Calculated properties

Tl$_{3}$LaTm$_{2}$Se$_{6}$ (C2/m) was studied in r2SCAN+rVV10 (remark: 4f levels left out), where its energy above hull equals 8 meV/atom, its density equals 7.46 g/cm³ and its formation energy with spin-orbit coupling equals -1.572 eV/atom.